Task: estimate the r2SCAN meta-GGA result for CoLaSn3 (space group #107).
Answer: ħω_p 3.01 eV, root-mean-square Fermi velocity 4.55 ×10⁵ m/s, product of electrical resistivity ρ and carrier mean free path λ 26.3 ×10⁻¹⁶ Ω m², minimum plasma frequency 2.94 eV, max. plasma freq. 3.05 eV and electrical resistivity times electron mean free path (ρ·λ) for transport along the best axis 24.0 ×10⁻¹⁶ Ω m²

Q: What does r2SCAN+rVV10 give for Ag3Br6K (space group #65)?
A: The ħω_p is 1.55 eV, the root-mean-square Fermi velocity is 2.94 ×10⁵ m/s, the product of electrical resistivity ρ and carrier mean free path λ is 65.5 ×10⁻¹⁶ Ω m², the minimum plasma frequency is 0.87 eV, the max. plasma freq. is 2.08 eV and the electrical resistivity times electron mean free path (ρ·λ) for transport along the best axis is 35.6 ×10⁻¹⁶ Ω m².

Task: estimate the r2SCAN meta-GGA result for Rh2Ga (space group I4/mmm).
Answer: ħω_p 5.46 eV, root-mean-square Fermi velocity 3.60 ×10⁵ m/s, product of electrical resistivity ρ and carrier mean free path λ 7.24 ×10⁻¹⁶ Ω m², minimum plasma frequency 4.32 eV, max. plasma freq. 5.95 eV and electrical resistivity times electron mean free path (ρ·λ) for transport along the best axis 6.25 ×10⁻¹⁶ Ω m²

Q: What does r2SCAN+U+rVV10 give for AgBr3Cu (space group #15)?
A: The ħω_p is 1.63 eV, the root-mean-square Fermi velocity is 1.66 ×10⁵ m/s, the product of electrical resistivity ρ and carrier mean free path λ is 34.0 ×10⁻¹⁶ Ω m², the minimum plasma frequency is 1.44 eV, the max. plasma freq. is 1.88 eV and the electrical resistivity times electron mean free path (ρ·λ) for transport along the best axis is 25.6 ×10⁻¹⁶ Ω m².

Q: What does r2SCAN meta-GGA give for AlCaGe2Sr2 (space group #72)?
A: The ħω_p is 1.88 eV, the root-mean-square Fermi velocity is 3.30 ×10⁵ m/s, the product of electrical resistivity ρ and carrier mean free path λ is 49.2 ×10⁻¹⁶ Ω m², the minimum plasma frequency is 1.50 eV, the max. plasma freq. is 2.17 eV and the electrical resistivity times electron mean free path (ρ·λ) for transport along the best axis is 37.7 ×10⁻¹⁶ Ω m².

Q: What does r2SCAN meta-GGA give for Au2Pd8Y (space group #12)?
A: The ħω_p is 3.80 eV, the root-mean-square Fermi velocity is 3.77 ×10⁵ m/s, the product of electrical resistivity ρ and carrier mean free path λ is 15.9 ×10⁻¹⁶ Ω m², the minimum plasma frequency is 3.38 eV, the max. plasma freq. is 4.18 eV and the electrical resistivity times electron mean free path (ρ·λ) for transport along the best axis is 14.4 ×10⁻¹⁶ Ω m².

Task: estimate the r2SCAN meta-GGA result for half-Heusler AuMgSn.
Answer: ħω_p 6.90 eV, root-mean-square Fermi velocity 11.0 ×10⁵ m/s and product of electrical resistivity ρ and carrier mean free path λ 11.9 ×10⁻¹⁶ Ω m²

Task: estimate the r2SCAN meta-GGA result for AgBi2IrO6 (space group #146).
Answer: ħω_p 0.59 eV, root-mean-square Fermi velocity 1.53 ×10⁵ m/s, product of electrical resistivity ρ and carrier mean free path λ 229 ×10⁻¹⁶ Ω m², minimum plasma frequency 0.41 eV, max. plasma freq. 0.66 eV and electrical resistivity times electron mean free path (ρ·λ) for transport along the best axis 186 ×10⁻¹⁶ Ω m²

Q: What does r2SCAN+rVV10 give for Ba5SiAt4 (space group I4/m)?
A: The ħω_p is 2.61 eV, the root-mean-square Fermi velocity is 4.68 ×10⁵ m/s, the product of electrical resistivity ρ and carrier mean free path λ is 35.2 ×10⁻¹⁶ Ω m², the minimum plasma frequency is 2.40 eV, the max. plasma freq. is 2.97 eV and the electrical resistivity times electron mean free path (ρ·λ) for transport along the best axis is 28.0 ×10⁻¹⁶ Ω m².

Q: What does r2SCAN meta-GGA give for Ga3NbV2 (space group #65)?
A: The ħω_p is 3.64 eV, the root-mean-square Fermi velocity is 4.10 ×10⁵ m/s, the product of electrical resistivity ρ and carrier mean free path λ is 16.6 ×10⁻¹⁶ Ω m², the minimum plasma frequency is 3.13 eV, the max. plasma freq. is 3.96 eV and the electrical resistivity times electron mean free path (ρ·λ) for transport along the best axis is 14.0 ×10⁻¹⁶ Ω m².

Q: What does r2SCAN meta-GGA give for LiRh2Si2 (space group #127)?
A: The ħω_p is 4.24 eV, the root-mean-square Fermi velocity is 6.53 ×10⁵ m/s, the product of electrical resistivity ρ and carrier mean free path λ is 19.3 ×10⁻¹⁶ Ω m², the minimum plasma frequency is 4.09 eV, the max. plasma freq. is 4.54 eV and the electrical resistivity times electron mean free path (ρ·λ) for transport along the best axis is 16.5 ×10⁻¹⁶ Ω m².

Q: What does r2SCAN+rVV10 give for Ba2La3S6 (space group #12)?
A: The ħω_p is 2.19 eV, the root-mean-square Fermi velocity is 4.30 ×10⁵ m/s, the product of electrical resistivity ρ and carrier mean free path λ is 45.0 ×10⁻¹⁶ Ω m², the minimum plasma frequency is 2.00 eV, the max. plasma freq. is 2.46 eV and the electrical resistivity times electron mean free path (ρ·λ) for transport along the best axis is 37.0 ×10⁻¹⁶ Ω m².

Q: What does r2SCAN meta-GGA give for AgIn3 (space group #166)?
A: The ħω_p is 7.85 eV, the root-mean-square Fermi velocity is 12.3 ×10⁵ m/s, the product of electrical resistivity ρ and carrier mean free path λ is 10.3 ×10⁻¹⁶ Ω m², the minimum plasma frequency is 6.13 eV, the max. plasma freq. is 8.58 eV and the electrical resistivity times electron mean free path (ρ·λ) for transport along the best axis is 8.82 ×10⁻¹⁶ Ω m².

Q: What does r2SCAN meta-GGA give for Ag3Zn5 (space group #65)?
A: The ħω_p is 8.89 eV, the root-mean-square Fermi velocity is 14.3 ×10⁵ m/s, the product of electrical resistivity ρ and carrier mean free path λ is 9.09 ×10⁻¹⁶ Ω m², the minimum plasma frequency is 8.58 eV, the max. plasma freq. is 9.06 eV and the electrical resistivity times electron mean free path (ρ·λ) for transport along the best axis is 8.75 ×10⁻¹⁶ Ω m².

Q: What does r2SCAN meta-GGA give for AuZn (space group #198)?
A: The ħω_p is 6.85 eV, the root-mean-square Fermi velocity is 10.5 ×10⁵ m/s and the product of electrical resistivity ρ and carrier mean free path λ is 11.5 ×10⁻¹⁶ Ω m².

Q: What does r2SCAN meta-GGA give for AlHfRh2 (space group #225)?
A: The ħω_p is 4.65 eV, the root-mean-square Fermi velocity is 4.25 ×10⁵ m/s, the product of electrical resistivity ρ and carrier mean free path λ is 10.7 ×10⁻¹⁶ Ω m² and the spin polarization of the current is 15 %.

Q: What does r2SCAN meta-GGA give for MnFeSi (space group Pnma)?
A: The ħω_p is 3.17 eV, the root-mean-square Fermi velocity is 4.15 ×10⁵ m/s, the product of electrical resistivity ρ and carrier mean free path λ is 23.5 ×10⁻¹⁶ Ω m², the minimum plasma frequency is 2.85 eV, the max. plasma freq. is 3.54 eV and the electrical resistivity times electron mean free path (ρ·λ) for transport along the best axis is 20.8 ×10⁻¹⁶ Ω m².

Task: estimate the r2SCAN meta-GGA result for B6CrZr2 (space group #191).
Answer: ħω_p 3.19 eV, root-mean-square Fermi velocity 5.12 ×10⁵ m/s, product of electrical resistivity ρ and carrier mean free path λ 26.5 ×10⁻¹⁶ Ω m², minimum plasma frequency 3.16 eV, max. plasma freq. 3.26 eV and electrical resistivity times electron mean free path (ρ·λ) for transport along the best axis 24.3 ×10⁻¹⁶ Ω m²

Task: estimate the r2SCAN meta-GGA result for Mo3MnB3 (space group Cmcm).
Answer: ħω_p 3.59 eV, root-mean-square Fermi velocity 3.54 ×10⁵ m/s, product of electrical resistivity ρ and carrier mean free path λ 14.7 ×10⁻¹⁶ Ω m², minimum plasma frequency 3.43 eV, max. plasma freq. 3.79 eV and electrical resistivity times electron mean free path (ρ·λ) for transport along the best axis 12.9 ×10⁻¹⁶ Ω m²

Task: estimate the r2SCAN+U result for C6Li4O18V3 (space group #2).
Answer: ħω_p 0.24 eV, root-mean-square Fermi velocity 0.39 ×10⁵ m/s, product of electrical resistivity ρ and carrier mean free path λ 404 ×10⁻¹⁶ Ω m², minimum plasma frequency 0.10 eV, max. plasma freq. 0.36 eV and electrical resistivity times electron mean free path (ρ·λ) for transport along the best axis 204 ×10⁻¹⁶ Ω m²

Task: estimate the r2SCAN meta-GGA result for AlBa4Zn4 (space group #86).
Answer: ħω_p 2.31 eV, root-mean-square Fermi velocity 2.78 ×10⁵ m/s, product of electrical resistivity ρ and carrier mean free path λ 27.3 ×10⁻¹⁶ Ω m², minimum plasma frequency 1.99 eV, max. plasma freq. 2.84 eV and electrical resistivity times electron mean free path (ρ·λ) for transport along the best axis 19.3 ×10⁻¹⁶ Ω m²

Task: estimate the r2SCAN meta-GGA result for Ca5ScIn6 (space group Immm).
Answer: ħω_p 4.11 eV, root-mean-square Fermi velocity 6.50 ×10⁵ m/s, product of electrical resistivity ρ and carrier mean free path λ 20.2 ×10⁻¹⁶ Ω m², minimum plasma frequency 3.94 eV, max. plasma freq. 4.37 eV and electrical resistivity times electron mean free path (ρ·λ) for transport along the best axis 18.6 ×10⁻¹⁶ Ω m²

Task: estimate the r2SCAN meta-GGA result for TcZr3 (space group #71).
Answer: ħω_p 4.40 eV, root-mean-square Fermi velocity 4.24 ×10⁵ m/s, product of electrical resistivity ρ and carrier mean free path λ 12.1 ×10⁻¹⁶ Ω m², minimum plasma frequency 4.21 eV, max. plasma freq. 4.63 eV and electrical resistivity times electron mean free path (ρ·λ) for transport along the best axis 10.4 ×10⁻¹⁶ Ω m²

Task: estimate the r2SCAN meta-GGA result for Zr4Al3 (space group P6/mmm).
Answer: ħω_p 3.94 eV, root-mean-square Fermi velocity 5.10 ×10⁵ m/s, product of electrical resistivity ρ and carrier mean free path λ 17.3 ×10⁻¹⁶ Ω m², minimum plasma frequency 3.34 eV, max. plasma freq. 4.92 eV and electrical resistivity times electron mean free path (ρ·λ) for transport along the best axis 12.2 ×10⁻¹⁶ Ω m²